KGdPdO₃ (C2/m)
functional: r2SCAN meta-GGA
Gd quadrupolar coupling magnitude: 334 MHz
max. NQR freq. (Gd): 178 MHz

Na₂AlF₅ (Cmcm)
functional: r2SCAN meta-GGA
Al quadrupolar coupling magnitude: 7.33 MHz
max. NQR freq. (Al): 2.19 MHz

C₁₀H₂₈Co₂N₂O₁₈ (P1̄)
functional: r2SCAN+U+rVV10
Co quadrupolar coupling magnitude: 124 MHz
max. NQR freq. (Co): 25.7 MHz

BaCu₂ (P6/mmm)
functional: r2SCAN meta-GGA
Cu quadrupolar coupling magnitude: 25.9 MHz
max. NQR freq. (Cu): 13.0 MHz

Li₆HfZr₂N₆ (P3̄1m)
functional: r2SCAN meta-GGA
Hf quadrupolar coupling magnitude: 419 MHz
max. NQR freq. (Hf): 89.8 MHz
electric field gradient Vzz at Zr: 2.61 ×10²¹ V/m²
EFG asymmetry parameter η at the Zr site: 0.00
Zr quadrupolar coupling magnitude: 11.1 MHz
max. NQR freq. (Zr): 3.34 MHz

RbTiF₄ (Cmcm)
functional: r2SCAN+U
Ti quadrupolar coupling magnitude: 18.5 MHz
max. NQR freq. (Ti): 3.96 MHz

Li₂HgAlF₈ (Cmmm)
functional: r2SCAN meta-GGA
Al quadrupolar coupling magnitude: 6.76 MHz
max. NQR freq. (Al): 2.00 MHz

K₂MgU₂Se₆ (C2/m)
functional: r2SCAN+rVV10
Mg quadrupolar coupling magnitude: 1.58 MHz
max. NQR freq. (Mg): 0.470 MHz

MnIrPtAl (I4̄m2)
functional: r2SCAN meta-GGA
Al quadrupolar coupling magnitude: 0.606 MHz
max. NQR freq. (Al): 0.182 MHz

AgMoSbO6 (P-31c)
functional: r2SCAN meta-GGA
O quadrupolar coupling magnitude: 2.95 MHz
max. NQR freq. (O): 0.786 MHz

PrZnSbO (P4/nmm)
functional: r2SCAN meta-GGA
Sb quadrupolar coupling magnitude: 42.5 MHz
max. NQR freq. (Sb): 12.7 MHz
electric field gradient Vzz at O: 0.115 ×10²¹ V/m²
EFG asymmetry parameter η at the O site: 0.00
O quadrupolar coupling magnitude: 0.071 MHz
max. NQR freq. (O): 0.021 MHz

CsPdH (Cmcm)
functional: r2SCAN+rVV10
H quadrupolar coupling magnitude: 0.043 MHz
max. NQR freq. (H): 0.039 MHz

LaRuRhAs₂ (I4̄m2)
functional: r2SCAN meta-GGA
As quadrupolar coupling magnitude: 15.5 MHz
max. NQR freq. (As): 8.25 MHz

Tl₄PoBr₂ (I4̄2d)
functional: r2SCAN+rVV10
Br quadrupolar coupling magnitude: 10.1 MHz
max. NQR freq. (Br): 5.15 MHz

Zr₆RuGe₂ (P6̄2m)
functional: r2SCAN meta-GGA
Ge quadrupolar coupling magnitude: 24.7 MHz
max. NQR freq. (Ge): 4.12 MHz

CrVW₂O₈ (Cmmm)
functional: r2SCAN+U
V quadrupolar coupling magnitude: 9.96 MHz
max. NQR freq. (V): 2.01 MHz
electric field gradient Vzz at W: 11.9 ×10²¹ V/m²
EFG asymmetry parameter η at the W site: 0.11

Ti₂MnFe₃ (P6₃/mmc)
functional: r2SCAN meta-GGA
Mn quadrupolar coupling magnitude: 39.3 MHz
max. NQR freq. (Mn): 11.8 MHz
electric field gradient Vzz at Fe: -5.92 ×10²¹ V/m²
EFG asymmetry parameter η at the Fe site: 0.23

Ni3Zn2Sb (P-3m1)
functional: r2SCAN meta-GGA
Sb quadrupolar coupling magnitude: 38.4 MHz
max. NQR freq. (Sb): 11.5 MHz

SrCa₂BN₃ (P4/mmm)
functional: r2SCAN meta-GGA
Ca quadrupolar coupling magnitude: 0.198 MHz
max. NQR freq. (Ca): 0.042 MHz
electric field gradient Vzz at B: -3.57 ×10²¹ V/m²
EFG asymmetry parameter η at the B site: 0.00
B quadrupolar coupling magnitude: 3.51 MHz
max. NQR freq. (B): 1.75 MHz

BaBi2Mo4O16 (C2/c)
functional: r2SCAN meta-GGA
Bi quadrupolar coupling magnitude: 83.3 MHz
max. NQR freq. (Bi): 12.8 MHz

Sc₂InGa₂ (P4/mbm)
functional: r2SCAN meta-GGA
In quadrupolar coupling magnitude: 28.7 MHz
max. NQR freq. (In): 4.78 MHz
electric field gradient Vzz at Ga: -6.84 ×10²¹ V/m²
EFG asymmetry parameter η at the Ga site: 0.84
Ga quadrupolar coupling magnitude: 28.3 MHz
max. NQR freq. (Ga): 15.7 MHz

Y₄Pd₂Cu (R3̄m)
functional: r2SCAN meta-GGA
Cu quadrupolar coupling magnitude: 2.03 MHz
max. NQR freq. (Cu): 1.02 MHz

TlSO₃Cl (R3̄m)
functional: r2SCAN meta-GGA
Cl quadrupolar coupling magnitude: 55.1 MHz
max. NQR freq. (Cl): 27.5 MHz
electric field gradient Vzz at O: 12.5 ×10²¹ V/m²
EFG asymmetry parameter η at the O site: 0.38
O quadrupolar coupling magnitude: 7.76 MHz
max. NQR freq. (O): 2.27 MHz

RbCu₂H₃Se₂O₁₀ (C2/m)
functional: r2SCAN+U
Cu quadrupolar coupling magnitude: 108 MHz
max. NQR freq. (Cu): 54.8 MHz
electric field gradient Vzz at Se: -5.17 ×10²¹ V/m²
EFG asymmetry parameter η at the Se site: 0.83

MgMn2Se3 (Immm)
functional: r2SCAN meta-GGA
Mn quadrupolar coupling magnitude: 0.192 MHz
max. NQR freq. (Mn): 0.058 MHz

ordered V₂Ga₀.₅Al₀.₅N (P6̄m2)
functional: r2SCAN meta-GGA
Al quadrupolar coupling magnitude: 13.0 MHz
max. NQR freq. (Al): 3.90 MHz
electric field gradient Vzz at N: 0.34 ×10²¹ V/m²
EFG asymmetry parameter η at the N site: 0.28
N quadrupolar coupling magnitude: 0.169 MHz
max. NQR freq. (N): 0.139 MHz

C₃H₇MnNO₆ (Pna2₁)
functional: r2SCAN+U+rVV10
Mn quadrupolar coupling magnitude: 10.9 MHz
max. NQR freq. (Mn): 3.06 MHz

CoRh₂TiO₆ (R3)
functional: r2SCAN+U
Ti quadrupolar coupling magnitude: 13.2 MHz
max. NQR freq. (Ti): 2.83 MHz

BaH2SiP4O14 (P-1)
functional: r2SCAN meta-GGA
H quadrupolar coupling magnitude: 0.162 MHz
max. NQR freq. (H): 0.126 MHz
electric field gradient Vzz at Si: -0.45 ×10²¹ V/m²
EFG asymmetry parameter η at the Si site: 0.71

Mg₁₄ZnMnO₁₆ (P4/mmm)
functional: r2SCAN+U
Mn quadrupolar coupling magnitude: 15.1 MHz
max. NQR freq. (Mn): 4.52 MHz

ZrGaGe (Cmcm)
functional: r2SCAN meta-GGA
Ga quadrupolar coupling magnitude: 12.3 MHz
max. NQR freq. (Ga): 6.28 MHz
electric field gradient Vzz at Ge: 15.7 ×10²¹ V/m²
EFG asymmetry parameter η at the Ge site: 0.39
Ge quadrupolar coupling magnitude: 74.2 MHz
max. NQR freq. (Ge): 12.2 MHz

Lu₂NS (P6₃/mmc)
functional: r2SCAN meta-GGA
N quadrupolar coupling magnitude: 0.066 MHz
max. NQR freq. (N): 0.049 MHz
electric field gradient Vzz at S: 3.32 ×10²¹ V/m²
EFG asymmetry parameter η at the S site: 0.00
S quadrupolar coupling magnitude: 5.56 MHz
max. NQR freq. (S): 2.78 MHz